orthorhombic Sc$_5$NiSi$_2$ (space group Ima2) | r²SCAN | volume of the conventional unit cell (32 atoms): 614.7 Å³